DFT results

compound; space group; theory; cell volume [Å³]; number of atoms in the cell; volume per atom [Å³]
K2H2Te; C2/c; DFT-HSE06; 556.4; 20; 27.82